First-principles data

When BaGeN₂ (space group Cmce) is calculated with AFQMC on cohesion (with the RPA's size correction), the cohesive energy by AFQMC is 4.583 eV per atom and the share of the cohesive energy that comes from correlation is 51 %. When BaAl₂O(BO₃)₂ (space group R32) is calculated with AFQMC on cohesion (with the RPA's size correction), the cohesive energy by AFQMC is 6.46 eV per atom and the share of the cohesive energy that comes from correlation is 26.6 %.